At the r²SCAN level, Al4CO3S in Cmc21 shows a magnetic moment of 0.00 μB per atom.
At the r2SCAN+U level, Al2CrI2Cl8 in C2/m shows a density of 2.41 g/cm³ and an energy above competing phases of 64 meV/atom.
At the HSE06 level, hexagonal cesium manganese fluoride shows a calculated least direct gap of 5.74 eV.
At the PET-OMAD-S (machine-learned potential) level, alpha-tin in Fd-3m (+2.25% biaxial strain in the (110) plane, other dimensions held) shows an energy relative to the unstrained cell of 9.637 meV/atom and a mean in-plane stress, positive in tension of 1.818 GPa.
At the PBE level, NbOs in Pm-3m shows a formation energy of -0.11 eV per atom.
At the r2SCAN+rVV10 level, ordered CaBr0.5Cl1.5 in P42nm shows a calculated least direct gap of 5.40 eV.
At the HSE06 level, BiAuO2 in P21/m shows a calculated band gap of 1.85 eV.
At the r2SCAN with independent particles and HSE06's gap, at long wavelengths level, Sn2Nb2O7 in I41 shows a long-wave birefringence by independent particles of 0.080 and a long-wave refractive index by independent particles of 2.60.